Computed values

Task: estimate the PBE result for Ta5GeB2 (space group I4/mcm).
Answer: conventional cell volume (32 atoms) 459.5 Å³ and volume per atom 14.36 Å³